Calculated properties

Hg3Ti2Hf (space group P4/mmm) by DFT-r2SCAN -> density of states within about 0.2 eV of the Fermi level 0.551 states/eV per atom
InPdRuMg (space group F-43m), -1.6% (111) biaxial strain by DFT-PBEsol -> density of states within about 0.2 eV of the Fermi level 0.411 states/eV per atom, mean Fermi velocity 5.611 10⁵ m/s, energy relative to the unstrained cell 7.845 meV/atom, mean in-plane stress, positive in tension -5.121 GPa
SrMg (space group Pm-3m) by BLYP -> density of states within about 0.2 eV of the Fermi level 0.832 states/eV per atom, mean Fermi velocity 4.835 10⁵ m/s, shear modulus (Hill average) 12.58 GPa, Young's modulus (Hill average) 31.01 GPa, elastic constant C11 31.35 GPa, elastic constant C12 13.30 GPa
Zn2HgBa (space group R3m), lattice fixed to that of BaMgZn2 by DFT-HSE06 -> density of states within about 0.2 eV of the Fermi level 0.640 states/eV per atom, mean Fermi velocity 5.058 10⁵ m/s
Sc5Co4Pd (space group P4/mmm), (110) surface, 4.3 Å film by DFT-PBEsol -> density of states within about 0.2 eV of the Fermi level 1.086 states/eV per atom
Pd2PtCoSi4 (space group Pm) by vdW-DF-cx -> density of states within about 0.2 eV of the Fermi level 0.282 states/eV per atom
Cu3Ti (space group Pm-3m) by DFT-PBEsol -> density of states within about 0.2 eV of the Fermi level 1.464 states/eV per atom, mean Fermi velocity 2.259 10⁵ m/s, spin polarisation near the Fermi level 25.31 %, largest spin moment on one atom 0.542 μB
Sc2C (space group Pnnm) by MS-B86bl -> density of states within about 0.2 eV of the Fermi level 0.827 states/eV per atom
Cu2CoSnSe4 (space group I-42m) by vdW-DF-cx -> density of states within about 0.2 eV of the Fermi level 0.446 states/eV per atom, spin polarisation near the Fermi level -51.37 %, largest spin moment on one atom 2.023 μB
InPt2Zn (space group Pmm2), lattice fixed to that of MgPt2In by HISS -> density of states within about 0.2 eV of the Fermi level 0.229 states/eV per atom, mean Fermi velocity 12.98 10⁵ m/s
V3Zr (space group Fm-3m), lattice fixed to that of TiV3 by WC -> density of states within about 0.2 eV of the Fermi level 1.623 states/eV per atom, mean Fermi velocity 3.596 10⁵ m/s
V3B2 (space group P4/mbm) by DFT-r2SCAN -> density of states within about 0.2 eV of the Fermi level 0.344 states/eV per atom
SnCdS (space group P3m1), +2.4% (0001) biaxial strain, out-of-plane dimension fixed by mTASK -> density of states within about 0.2 eV of the Fermi level 0.260 states/eV per atom, mean Fermi velocity 6.949 10⁵ m/s
dicobalt silicide (Co2Si) (space group P6_3/mmc) by DFT-PBEsol -> density of states within about 0.2 eV of the Fermi level 0.898 states/eV per atom
NiIr (space group Pmmn) by DFT-PBEsol -> density of states within about 0.2 eV of the Fermi level 1.209 states/eV per atom, mean Fermi velocity 2.893 10⁵ m/s, shear modulus (Hill average) 146.7 GPa, Young's modulus (Hill average) 379.4 GPa, Drude plasma energy (mean over directions) 5.519 eV, resistivity times mean free path, ρλ (mean over directions) 6.419 10⁻¹⁶ Ω m²
AuPt2Sr4(10-11) surface (space group R-3m), 8.8 Å thick by DFT-r2SCAN -> density of states within about 0.2 eV of the Fermi level 0.702 states/eV per atom